We ran r²SCAN on MnCuKSe₃ [P2₁/m, #11] and found that its 3d-projected local density of states at the Fermi level per eV per copper atom is 0.28, its 3d-projected local density of states at the Fermi level per eV per manganese atom is 0.43 and its 4p-projected local density of states at the Fermi level per eV per selenium atom is 0.50.

When Nb₃SrS₆ [P6₃/mcm, #193] is calculated with r²SCAN, the incompressibility is 66 GPa.

We ran r²SCAN on Nb₆CP₂ [P2₁/c, #14] and found that its reflectance at 450 nm is 54 %, its reflectance at 550 nm is 55 %, its reflectance at 633 nm is 56 % and its reflectance at 650 nm is 57 %.

When Au₄Rb₁₀S [R-3m, #166] is calculated with r²SCAN, the 4p orbital population per Rb atom (occupied states) is 6.0, the occupied Rb 4p band center relative to the Fermi level is -13.26 eV, the 5d orbital population per Au atom (occupied states) is 9.9, the occupied Au 5d band center relative to the Fermi level is -4.18 eV, the 3p orbital population per S atom (occupied states) is 5.4 and the occupied S 3p band center relative to the Fermi level is -2.66 eV.

When GaBa₂O₃Cl [P4/nmm, #129] is calculated with OFR2, the calculated minimum direct band gap is 2.226 eV.

We ran r²SCAN on the (10-1) surface of Sr2DyRuO6 [P21/c] (ending in O over O and O, from the bulk band edges) (remark: 4f levels left out) and found that its surface ionisation energy is 5.34 eV.

We ran OFR2 on Ga₃Pd₂La [P6/mmm, #191] and found that its electronic density of states near the Fermi level (within about 0.2 eV) is 0.394 states/eV per atom.

We ran r²SCAN on ordered CaAuIn₁.₅Al₀.₅ [Cm, #8] and found that its bandwidth of hyperbolic dispersion is 0.00 eV and its mean ε2 over 800–2500 nm (interband only, no Drude term) is 29.

When BiAuK₄ [C2/c, #15] is calculated with r²SCAN, the ⟨q_Bader⟩(K) is 0.72 e, the ⟨q_Bader⟩(Au) is -0.89 e and the ⟨q_Bader⟩(Bi) is -1.99 e.

When the (0001) Ca₃As₂ surface [P-3m1, #164] (terminated by Ca over As, from the bulk band edges) is calculated with HSE06, the surface EA is 1.21 eV.

When Ga₄Zn₇Ca₃ [C2/m, #12] is calculated with r²SCAN, the C46 is -7.4 GPa.

We ran r2SCAN with HSE06 band edges on hydrogen in an interstitial position in anticotunnite Li₂O and found that its (−/+) charge transition level above the VBM is 4.11 eV and its (−/+) charge transition level below the CBM is 3.38 eV.